| formula | symmetry | theory | result |
|---|---|---|---|
| NiPd | No. 166 | PET-OMat-S (machine-learned potential) | unit cell volume (hexagonal axes) 79.53 Å³; number of formula units Z 3 |
| LaPtGe | No. 109 | r²SCAN | unit cell volume 276.5 Å³; number of atoms in the cell 12 |